At the PBEsol+DMFT at 600 K with a fixed double counting, paramagnetic level, Hf2Co7 (space group Fmmm, orthorhombic) shows a paramagnetic DMFT band gap of 0.0 eV, a DMFT mass enhancement of 1.82, a DMFT Sommerfeld coefficient per mole of formula units of 95.2 mJ/(mol K²), a largest single-axis instantaneous local moment from dynamical mean-field theory of 1.53 μ_B and a largest long-time local moment (z component, paramagnetic DMFT) of 0.60 μ_B. At the PBEsol+DMFT at 600 K with a fixed double counting, paramagnetic level, Ti2Fe2RhSn (space group P-3m1) (double counting: fixed, bands: pbesol, kelvin: 600) shows a paramagnetic DMFT band gap of 0.0 eV, a DMFT mass enhancement of 1.93, a DMFT Sommerfeld coefficient per mole of formula units of 25.5 mJ/(mol K²), a largest long-time local moment (z component, paramagnetic DMFT) of 0.66 μ_B and a largest single-axis instantaneous local moment from dynamical mean-field theory of 1.82 μ_B. At the r²SCAN+DMFT at 600 K with a fixed double counting, paramagnetic level, NiPd7Te (space group Amm2, orthorhombic) (double counting: fixed, bands: r2scan, kelvin: 600) shows a paramagnetic DMFT band gap of 0.0 eV, a largest long-time local moment (z component, paramagnetic DMFT) of 0.81 μ_B and a largest single-axis instantaneous local moment from dynamical mean-field theory of 1.04 μ_B. At the r²SCAN+DMFT at 600 K with a fixed double counting, paramagnetic level, Ca2Sc2FeAl3 (space group P4/mmm, tetragonal) (double counting: fixed, bands: r2scan, kelvin: 600) shows a paramagnetic DMFT band gap of 0.0 eV, a largest long-time local moment (z component, paramagnetic DMFT) of 2.26 μ_B and a largest single-axis instantaneous local moment from dynamical mean-field theory of 2.45 μ_B. At the PBEsol+DMFT at 600 K with a fixed double counting, paramagnetic level, YCoSn (space group Pnma) (double counting: fixed, bands: pbesol, kelvin: 600) shows a paramagnetic DMFT band gap of 0.0 eV, a DMFT mass enhancement of 1.54, a DMFT Sommerfeld coefficient per mole of formula units of 9.9 mJ/(mol K²), a largest long-time local moment (z component, paramagnetic DMFT) of 0.43 μ_B and a largest single-axis instantaneous local moment from dynamical mean-field theory of 1.50 μ_B. According to r²SCAN+DMFT at 600 K with a fixed double counting, paramagnetic, NiPd11Tl4H3 (space group P4/mmm, tetragonal) (double counting: fixed, bands: r2scan, kelvin: 600) has a paramagnetic DMFT band gap of 0.0 eV, a largest long-time local moment (z component, paramagnetic DMFT) of 0.60 μ_B and a largest single-axis instantaneous local moment from dynamical mean-field theory of 1.01 μ_B. According to PBEsol+DMFT at 600 K with a fixed double counting, paramagnetic, Ti2In (space group P-3m1) has a paramagnetic DMFT band gap of 0.0 eV, a DMFT mass enhancement of 1.46, a DMFT Sommerfeld coefficient per mole of formula units of 16.1 mJ/(mol K²), a largest single-axis instantaneous local moment from dynamical mean-field theory of 1.74 μ_B and a largest long-time local moment (z component, paramagnetic DMFT) of 0.60 μ_B. At the PBEsol+DMFT at 600 K with J = 1 eV, paramagnetic level, 2H-chromium disulfide (j: 1.0, double counting: following, bands: pbesol, kelvin: 600) shows a paramagnetic DMFT band gap of 0.0 eV, a largest long-time local moment (z component, paramagnetic DMFT) of 0.40 μ_B and a largest single-axis instantaneous local moment from dynamical mean-field theory of 2.30 μ_B. At the PBEsol+DMFT at 600 K with a fixed double counting, paramagnetic level, Zr3Cu3O (space group Fd-3m) shows a paramagnetic DMFT band gap of 0.0 eV, a DMFT mass enhancement of 1.00, a DMFT Sommerfeld coefficient per mole of formula units of 11.5 mJ/(mol K²), an equal-time local moment from DMFT of 0.399 μ_B and a long-time μ_loc (DMFT) of 0.01 μ_B. According to r²SCAN+DMFT at 300 K with a fixed double counting, paramagnetic, NdCo9Ga4 (space group I4/mcm, tetragonal) (double counting: fixed, bands: r2scan, kelvin: 300) (remark: 4f levels left out; 4f moments left out) has a paramagnetic DMFT band gap of 0.0 eV, a largest long-time local moment (z component, paramagnetic DMFT) of 0.35 μ_B and a largest single-axis instantaneous local moment from dynamical mean-field theory of 1.50 μ_B. At the r²SCAN+DMFT at 600 K with a fixed double counting, paramagnetic level, Y3NiAlS7 (space group P63, hexagonal) (double counting: fixed, bands: r2scan, kelvin: 600) shows a paramagnetic DMFT band gap of 0.0 eV, a largest long-time local moment (z component, paramagnetic DMFT) of 1.18 μ_B and a largest single-axis instantaneous local moment from dynamical mean-field theory of 1.37 μ_B. At the PBEsol+DMFT at 600 K with a fixed double counting, paramagnetic level, Ti3GaC2 (space group P63/mmc, hexagonal) shows a paramagnetic DMFT band gap of 0.0 eV, a DMFT mass enhancement of 1.11, a DMFT Sommerfeld coefficient per mole of formula units of 4.9 mJ/(mol K²), a largest single-axis instantaneous local moment from dynamical mean-field theory of 1.53 μ_B and a largest long-time local moment (z component, paramagnetic DMFT) of 0.06 μ_B. According to r²SCAN+DMFT at 600 K with a fixed double counting, paramagnetic, FeB-type manganese monoboride (double counting: fixed, bands: r2scan, kelvin: 600) has a paramagnetic DMFT band gap of 0.0 eV. In experiments on MnB (Pnma), the band gap is 0 eV (a metal, no gap). At the r²SCAN+DMFT at 600 K with a fixed double counting, paramagnetic level, Hf6Co23 (space group Fm-3m) shows a paramagnetic DMFT band gap of 0.0 eV, a largest single-axis instantaneous local moment from dynamical mean-field theory of 1.64 μ_B and a largest long-time local moment (z component, paramagnetic DMFT) of 1.00 μ_B. At the r²SCAN+DMFT at 600 K with a fixed double counting, paramagnetic level, Mn5Os3 (space group Cmmm, orthorhombic) shows a paramagnetic DMFT band gap of 0.0 eV, a largest single-axis instantaneous local moment from dynamical mean-field theory of 2.54 μ_B and a long-time μ_loc (DMFT) of 1.60 μ_B. At the r²SCAN+DMFT at 600 K with U = 5.6 eV and a fixed double counting, paramagnetic level, HfZrTi2Mn8 (space group R3m, rhombohedral) (u: 5.6, double counting: fixed, bands: r2scan, kelvin: 600) shows a paramagnetic DMFT band gap of 0.0 eV, a largest long-time local moment (z component, paramagnetic DMFT) of 1.00 μ_B and a largest single-axis instantaneous local moment from dynamical mean-field theory of 2.30 μ_B.